formula	space group	method	result
Hf₃InC₂	P6₃/mmc	r²SCAN	unit cell volume (12 atoms) 190.8 Å³
A15 Nb₃Ge	Pm-3n	HSE06	unit cell volume 135.0 Å³; number of formula units Z 2
TbAgCr2O8	I-4m2	r²SCAN	conventional cell volume 322.1 Å³; number of atoms in the cell 24
RbCrS₂	R3m	r²SCAN	unit cell volume (hexagonal axes) 259.9 Å³; number of formula units Z 3